Simulation summary

compound & space group & case & theory & result \\
\hline
MgSn$_{2}$ & R$\bar{3}$m, No. 166 & 119Sn Mössbauer effect & r²SCAN & Sn IS vs. CaSnO$_{3}$ or SnO$_{2}$ 2.32 mm/s; quadrupolar splitting for Sn 0.20 mm/s; V$_{zz}$ at the Sn nucleus -2.42 ×10²¹ V/m²; Sn-site field-gradient asymmetry parameter 0.00 \\
MnNa$_{2}$O$_{6}$Te & R3, No. 146 & ↑↓↑↓ spin stacking of (0001) planes & GGA-PBEsol & largest local magnetic moment (spin contribution) 2.670 μ_B; energy relative to the FM-initialized state 0.20 meV per Mn atom \\
GaO$_{3}$Sc & C2/m, No. 12 & - & an optimally tuned hybrid with spin-orbit coupling & calculated E$_{g}$ 6.3 eV \\
CdSnZn & P6$_{3}$mc, No. 186 & - & PET-MAD-S 1.6 (machine-learned potential) & compression modulus 54 GPa \\
AgBr$_{6}$K$_{2}$Pb & P2$_{1}$/c, No. 14 & - & r2SCAN+rVV10 & formation enthalpy -1.2 eV per atom \\
R$\bar{3}$ MgTiO$_{3}$ (0001) on F$\bar{4}$3m InP (111)A, lattice match 3 & - & - & r2SCAN+rVV10 & work of separation W$_{sep}$ 1.22 J m-2; minimum interfacial distance 2.34 angstrom; dipole-induced potential shift at the interface -2.63 eV \\
AuO$_{6}$Y$_{3}$ & P$\bar{1}$, No. 2 & T = 600 K & r²SCAN & lattice contribution to the thermal conductivity along a within one grain of size 100 nm 3.2 W/mK; intragrain lattice thermal conductivity along b for a grain size of 100 nm 3.5 W/mK; intragranular κ$_{lat}$ along the c axis (grain size 100 nm) 2.7 W/mK \\
FeSi & Pm-3m & +2% biaxial strain in the (001) plane & TPSS & near-Fermi-level density of states (DOS, window half-width ≈ 0.2 eV) 0.336 states/eV per atom \\
Ba3SrRe2O9 & P63/m & - & r²SCAN & per-axis rms displacement of Ba atoms from equilibrium at 298 K 0.096 angstrom; per-axis rms displacement of Sr atoms from equilibrium at 298 K 0.071 angstrom; per-axis rms displacement of Re atoms from equilibrium at 298 K 0.064 angstrom; per-axis rms displacement of O atoms from equilibrium at 298 K 0.108 angstrom \\
Bi$_{2}$Pd$_{3}$S$_{2}$(211) surface & I2$_{1}$3, No. 199 & S-terminated, with Bi beneath & r²SCAN & WF 4.6 eV \\
Bi$_{3}$GaS$_{6}$ & Cmc2$_{1}$, No. 36 & N$_\text{S}$, 8b site (0.16, 0.24, 0.78), under growth conditions most favorable to the defect & r2SCAN+rVV10 with HSE06 band edges & formation energy with the Fermi level at midgap 2.72 eV \\
Br$_{7}$Nb$_{3}$Se & P3m1, No. 156 & - & r2SCAN+rVV10 & per-axis rms displacement of Nb atoms from equilibrium at 298 K 0.090 angstrom; per-axis rms displacement of Se atoms from equilibrium at 298 K 0.096 angstrom; per-axis rms displacement of Br atoms from equilibrium at 298 K 0.108 angstrom \\